DFT results

r2SCAN predicts that the 121Sb Mössbauer resonance in ZrTi<sub>2</sub>Ni<sub>4</sub>Sb<sub>4</sub> in I-42m has an average isomer shift relative to InSb of 2.21 mm/s.
r2SCAN predicts that the 121Sb Mössbauer spectrum of CaAu3Sb2 in Immm has an average isomer shift relative to InSb of -0.76 mm/s.
r2SCAN+rVV10 predicts that the 121Sb Mössbauer spectrum of Ba3In2Sb4 in C2/m has an average isomer shift relative to InSb of 0.17 mm/s.
r2SCAN predicts that the 121Sb Mössbauer resonance in NaSb<sub>5</sub>O<sub>8</sub> in P-1 has an average isomer shift relative to InSb of -2.76 mm/s.
r2SCAN predicts that the 121Sb Mössbauer resonance in Ca<sub>6</sub>Si<sub>2</sub>Sb in Immm has an average isomer shift relative to InSb of 1.08 mm/s.
r2SCAN+rVV10 predicts that the 121Sb Mössbauer spectrum of K2Sb2TeSe3 in P1 has an average isomer shift relative to InSb of -4.51 mm/s.
r2SCAN+rVV10 gives the 121Sb Mössbauer resonance in LiLaSb<sub>2</sub> in P4/nmm an average isomer shift relative to InSb of 0.15 mm/s.
r2SCAN+rVV10 predicts that the 121Sb Mössbauer spectrum of Ca2ZnSb2 in P21/c has an average isomer shift relative to InSb of 1.23 mm/s.
r2SCAN+rVV10 predicts that the 121Sb Mössbauer resonance in Sb<sub>2</sub>AsS<sub>4</sub>Cl in C2/m has an average isomer shift relative to InSb of -6.14 mm/s.